According to r2SCAN+rVV10, hexagonal GaGeAsSe in P6<sub>3</sub>mc has a cell volume (8 atoms) of 196.2 Å³ and a volume per atom of 24.52 Å³.
At the r2SCAN meta-GGA level, tetragonal dihafnium nitride in P4<sub>2</sub>/mnm shows a unit-cell volume (6 atoms) of 92.17 Å³.
According to GGA-PBEsol, tetragonal MgMoPd<sub>6</sub> in P4/mmm has a unit-cell volume of 117.7 Å³ and a number of formula units Z of 1.
According to DFT-LDA, tetragonal YLuO<sub>2</sub>H<sub>2</sub> in P-4m2 has a unit-cell volume (12 atoms) of 135.6 Å³ and a volume per atom of 11.30 Å³.